Simulation summary

Ba2FO4RbTi [No. 140] by r²SCAN => cell volume (Z = 4) 650.2 Å³
PdRuSi3V [No. 25] by r²SCAN => conventional cell volume 92.50 Å³, number of formula units Z 1
PdPt3 [Pm-3m] by PET-OMat-S (machine-learned potential) => unit cell volume 61.96 Å³, number of atoms in the cell 4
O4VW [No. 60] by r2SCAN+U => volume of the conventional unit cell 254.9 Å³, number of atoms in the cell 24